Sc₆Ir₅Zn (Immm) by r2SCAN → average QTAIM atomic volume of Sc 9.8 Å^3, average QTAIM atomic volume of Ir 25.0 Å^3, average QTAIM atomic volume of Zn 17.6 Å^3
Ti₃PdZn₂ (P4mm) by r2SCAN → average QTAIM atomic volume of Ti 12.7 Å^3, average QTAIM atomic volume of Pd 19.4 Å^3, average QTAIM atomic volume of Zn 17.2 Å^3
C2H5NS (P21/c) by r2SCAN+rVV10 → average QTAIM atomic volume of C 9.4 Å^3, average QTAIM atomic volume of H 5.0 Å^3, average QTAIM atomic volume of N 16.2 Å^3, average QTAIM atomic volume of S 30.2 Å^3
ScZrSe₂ (Imm2) by r2SCAN → average QTAIM atomic volume of Sc 12.0 Å^3, average QTAIM atomic volume of Zr 17.6 Å^3, average QTAIM atomic volume of Se 25.9 Å^3
SrCaSn2P2 (P4mm) by r2SCAN+rVV10 → average QTAIM atomic volume of Sr 18.7 Å^3, average QTAIM atomic volume of Ca 14.8 Å^3, average QTAIM atomic volume of Sn 29.1 Å^3, average QTAIM atomic volume of P 34.7 Å^3
Mg₆CuAu₅ (Cmmm) by r2SCAN → average QTAIM atomic volume of Mg 5.7 Å^3, average QTAIM atomic volume of Cu 21.7 Å^3, average QTAIM atomic volume of Au 30.0 Å^3
Sc₂Cr₄Co₃C₃ (C2/c) by r2SCAN → average QTAIM atomic volume of Sc 9.9 Å^3, average QTAIM atomic volume of Cr 9.8 Å^3, average QTAIM atomic volume of Co 15.9 Å^3, average QTAIM atomic volume of C 10.6 Å^3
Sc₂(CN₂)₃ (R3̄c) by r2SCAN → average QTAIM atomic volume of Sc 9.0 Å^3, average QTAIM atomic volume of C 6.5 Å^3, average QTAIM atomic volume of N 18.0 Å^3
LaSiP (Cmcm) by r2SCAN → average QTAIM atomic volume of La 22.0 Å^3, average QTAIM atomic volume of Si 18.6 Å^3, average QTAIM atomic volume of P 29.1 Å^3
Sr2SnN (Cmcm) by r2SCAN+rVV10 → average QTAIM atomic volume of Sr 20.0 Å^3, average QTAIM atomic volume of Sn 40.0 Å^3, average QTAIM atomic volume of N 20.8 Å^3
Cu₃CoO₆ (Cmmm) by r2SCAN+U → average QTAIM atomic volume of Cu 8.3 Å^3, average QTAIM atomic volume of Co 8.5 Å^3, average QTAIM atomic volume of O 10.7 Å^3
Cs2Li2ZrTe4 (C222) by r2SCAN+rVV10 → average QTAIM atomic volume of Cs 40.9 Å^3, average QTAIM atomic volume of Li 4.1 Å^3, average QTAIM atomic volume of Zr 17.5 Å^3, average QTAIM atomic volume of Te 57.0 Å^3